{"compound": "AlB2-type VB2", "space_group": "P6/mmm", "method": "r2SCAN", "electronic DOS in a window of about ±0.2 eV centered on the Fermi energy [states/eV per atom]": 0.379, "average v_F [10⁵ m/s]": 5.147, "Hill-averaged shear modulus G_H [GPa]": 257.6, "polycrystalline Young's modulus (Hill) [GPa]": 599.0, "C11 [GPa]": 721.3, "C12 [GPa]": 123.0, "measured": "Young's modulus 510 GPa"}
{"compound": "D022 TaAl3", "space_group": "I4/mmm", "method": "vdW-DF-C09", "electronic DOS in a window of about ±0.2 eV centered on the Fermi energy [states/eV per atom]": 0.147}
{"compound": "fluorite-type NbH2", "space_group": "Fm-3m", "system": "+2.4% uniaxial strain along [001], other dimensions held", "method": "RPBE", "electronic DOS in a window of about ±0.2 eV centered on the Fermi energy [states/eV per atom]": 0.340, "average v_F [10⁵ m/s]": 5.316, "directionally averaged bare plasma frequency [eV]": 5.894, "intraband plasma energy for polarisation parallel to the basal plane [eV]": 5.775, "intraband plasma energy for polarisation parallel to the c axis [eV]": 6.124, "orientation-averaged ρλ product [10⁻¹⁶ Ω m²]": 8.183}
{"compound": "TaP (tantalum phosphide)", "space_group": "P-6m2", "method": "r2SCAN", "electronic DOS in a window of about ±0.2 eV centered on the Fermi energy [states/eV per atom]": 0.155}
{"compound": "VCl2 (vanadium(II) chloride)", "space_group": "Fm-3m", "method": "r2SCAN", "electronic DOS in a window of about ±0.2 eV centered on the Fermi energy [states/eV per atom]": 0.858, "average v_F [10⁵ m/s]": 1.731, "spin polarisation near the Fermi level [%]": 100, "maximum atom-resolved spin moment [μB]": 2.755}
{"compound": "Sn2Cu", "space_group": "P-3m1", "method": "PBEsol", "electronic DOS in a window of about ±0.2 eV centered on the Fermi energy [states/eV per atom]": 0.433, "average v_F [10⁵ m/s]": 10.92, "directionally averaged bare plasma frequency [eV]": 9.079, "intraband plasma energy for polarisation parallel to the basal plane [eV]": 9.752, "intraband plasma energy for polarisation parallel to the c axis [eV]": 7.554, "orientation-averaged ρλ product [10⁻¹⁶ Ω m²]": 7.871}
{"compound": "CuPt", "space_group": "P-6m2", "method": "PBE", "electronic DOS in a window of about ±0.2 eV centered on the Fermi energy [states/eV per atom]": 0.442, "average v_F [10⁵ m/s]": 7.280}
{"compound": "NaAg2Sb", "space_group": "Fm-3m", "method": "WC", "electronic DOS in a window of about ±0.2 eV centered on the Fermi energy [states/eV per atom]": 0.141}
{"compound": "C15 ZrZn2", "space_group": "Fd-3m", "method": "PBE", "electronic DOS in a window of about ±0.2 eV centered on the Fermi energy [states/eV per atom]": 1.236}
{"compound": "Ag3Cu3Sn2", "space_group": "P-6m2", "method": "LDA", "electronic DOS in a window of about ±0.2 eV centered on the Fermi energy [states/eV per atom]": 0.268}
{"compound": "TaNbC2", "space_group": "P-6m2", "method": "PBEsol", "electronic DOS in a window of about ±0.2 eV centered on the Fermi energy [states/eV per atom]": 0.441, "average v_F [10⁵ m/s]": 6.030, "directionally averaged bare plasma frequency [eV]": 6.360, "intraband plasma energy for polarisation parallel to the basal plane [eV]": 5.575, "intraband plasma energy for polarisation parallel to the c axis [eV]": 7.695, "orientation-averaged ρλ product [10⁻¹⁶ Ω m²]": 8.501}
{"compound": "IrRhCu6", "space_group": "P-6m2", "method": "PBEsol", "electronic DOS in a window of about ±0.2 eV centered on the Fermi energy [states/eV per atom]": 0.901, "Hill-averaged shear modulus G_H [GPa]": 38.98, "polycrystalline Young's modulus (Hill) [GPa]": 109.9, "C11 [GPa]": 258.2, "C12 [GPa]": 220.4, "C13 [GPa]": 132.0}
{"compound": "SnZn2O3", "space_group": "I4/mmm", "method": "AM05", "electronic DOS in a window of about ±0.2 eV centered on the Fermi energy [states/eV per atom]": 0.115}
{"compound": "LaAuGe", "space_group": "P6_3mc", "method": "r2SCAN", "remark": "doubtful", "electronic DOS in a window of about ±0.2 eV centered on the Fermi energy [states/eV per atom]": 0.206}
{"compound": "ZrNb2C3", "space_group": "P-3m1", "method": "r2SCAN", "electronic DOS in a window of about ±0.2 eV centered on the Fermi energy [states/eV per atom]": 0.292}
{"compound": "LaNiBN", "space_group": "P4/nmm", "method": "PBE", "electronic DOS in a window of about ±0.2 eV centered on the Fermi energy [states/eV per atom]": 0.451}